First-principles data

| formula | functional | result |
|---|---|---|
| La(0001) [P6₃/mmc]/Cu₂SiSe₃(010) [Cc] | r2SCAN+rVV10 | shortest distance across 2.82 Å; interface dipole -0.918 eV |
| YNi₂(100) [Fd3̄m]/CaS(100) [Fm3̄m] | r2SCAN+rVV10 | shortest distance across 2.29 Å; interface dipole 1.62 eV |
| Zr₂InN(0001) [P6₃/mmc]/SiO₂(101) [I4̄2d] | r2SCAN+rVV10 | shortest distance across 2.11 Å |
| Co(100) [Fm3̄m]/ZnS(100) [F4̄3m] | r2SCAN+rVV10 | shortest distance across 2.23 Å; interface dipole -2.12 eV |
| Fm-3m Fe3Si(111) on C2/c Y2SiO5(10-1) | r2SCAN+rVV10 | shortest distance across 1.88 Å; interface dipole -0.08 eV |
| NdSb(100) [Fm3̄m]/In₆WO₁₂(112̄0) [R3̄] | r2SCAN+rVV10 | shortest distance across 2.22 Å; interface dipole 0.567 eV |
| Al(100) [Fm3̄m]/HfSiO₄(101) [I4₁/amd], lattice match 3 | r2SCAN+rVV10 | shortest distance across 1.79 Å; interface dipole 1.37 eV |
| ZnV₂O₆(001) [C2/m]/Si(111) [Fd3̄m], lattice match 4 | r2SCAN+rVV10 | shortest distance across 1.65 Å |
| Fm-3m Cu(100) on I4/mcm SrS2(112) | r2SCAN+rVV10 | shortest distance across 2.22 Å; interface dipole 1.28 eV |
| Sr₂In₂O₅(100) [Ima2]/CdSiAs₂(101) [I4̄2d] | r2SCAN+rVV10 | shortest distance across 1.60 Å |
| CoPt(100) [P4/mmm]/KTbS₂(101̄1) [R3̄m] | r2SCAN+rVV10 | shortest distance across 2.29 Å; interface dipole 1.28 eV |
| NiAl(110) [Pm3̄m]/GeO₂(100) [P4₂/mnm], lattice match 2 | r2SCAN+rVV10 | shortest distance across 1.82 Å; interface dipole -1.06 eV |
| K(111) [Im3̄m]/BN(0001) [P6₃/mmc] | r2SCAN+rVV10 | shortest distance across 3.40 Å; interface dipole 0.67 eV |
| AuZn(100) [Pm3̄m]/Ba₂HfS₄(001) [I4/mmm] | r2SCAN+rVV10 | shortest distance across 2.36 Å; interface dipole 1.43 eV |
| ScSe(100) [Fm3̄m]/HfZrO₄(101) [P1̄] [baddeleyite (-101)] | r2SCAN+rVV10 | shortest distance across 2.01 Å; interface dipole 0.45 eV |
| C2/m CuAl(001) on Pmn21 Ag3PS4(010) | r2SCAN+rVV10 | shortest distance across 2.21 Å; interface dipole -0.939 eV |
| NiSi₂(111) [Fm3̄m]/AlTaO₄(010) [Pbcn] | r2SCAN+rVV10 | shortest distance across 1.80 Å; interface dipole 1.68 eV |
| Ag(100) [Fm3̄m]/Ba₂BiSbO₆(112̄0) [R3̄] | r2SCAN+rVV10 | shortest distance across 2.26 Å; interface dipole -0.09 eV |
| LaSn₃(100) [Pm3̄m]/GeSe(100) [Pnma] | r2SCAN+rVV10 | shortest distance across 3.01 Å; interface dipole -0.582 eV |
| VRh₃(100) [Pm3̄m]/FeAs₂(101) [Pnnm] | r2SCAN+rVV10 | shortest distance across 2.38 Å; interface dipole 0.36 eV |
| Pt(111) [Fm3̄m]/TeO₃(0001) [R3̄c] | r2SCAN+rVV10 | shortest distance across 1.96 Å; interface dipole -2.64 eV |
| Ag(111) [Fm3̄m]/BiI₃(0001) [R3̄] | r2SCAN+rVV10 | shortest distance across 2.98 Å |
| Pm-3m SrTl(110) on P63mc InN(11-20) | r2SCAN+rVV10 | shortest distance across 2.41 Å; interface dipole -1.45 eV |
| VN(100) [Fm3̄m]/Zn₃Mo₂O₉(001) [P2₁/m] | r2SCAN+rVV10 | shortest distance across 2.03 Å |
| PtSe₂(0001) [P3̄m1]/CaF₂(111) [Fm3̄m] | r2SCAN+rVV10 | shortest distance across 3.27 Å; interface dipole -0.135 eV |
| I4/m Hf5Te4(110) on F-43m BP(110) | r2SCAN+rVV10 | shortest distance across 2.35 Å; interface dipole -1.93 eV |
| P4/mmm FeNi(100) on Pm-3m SrZrO3(110) | r2SCAN+rVV10 | shortest distance across 1.90 Å; interface dipole 1.20 eV |
| P3221 SiO2(10-10) on F-43m AlP(110) | r2SCAN+rVV10 | shortest distance across 1.69 Å |
| TiH₂(112) [I4/mmm]/Si₃Ge(112) [P4̄m2] [diamond structure (110)] | r2SCAN+rVV10 | shortest distance across 2.39 Å; interface dipole -1.82 eV |
| Fm-3m Co2MnGa(100) on P4/nmm LaSF(101), fit 2 | r2SCAN+rVV10 | shortest distance across 2.16 Å; interface dipole 0.0994 eV |
| TmIn₃(111) [Pm3̄m]/ZrO₂(111) [Fm3̄m] | r2SCAN+rVV10 | shortest distance across 2.12 Å; interface dipole -0.02 eV |
| Cu₃Al(001) [Pmmn]/Sr₄P₂O(110) [I4/mmm] | r2SCAN+rVV10 | shortest distance across 1.89 Å; interface dipole 3.13 eV |